Compound  Symmetry  System  Functional  Remark  Result
LaYMn4Ge4  P4/mmm, No. 123  (001) slab, terminated by a half-occupied layer of La, with Ge beneath  DFT-r2SCAN  -  outward relaxation of surface La atoms relative to the slab center -0.28 Å
AgInS2  Pna21  Tb on Ag's site  r²SCAN with HSE06 band edges  further charges may be stable; 4f levels left out  (2+/1+) double donor level above the valence band 1.51 eV; (2+/1+) double donor level below the conduction band 0.10 eV; (1+/0) donor level above the valence band 1.58 eV; (1+/0) donor level below the conduction band 0.02 eV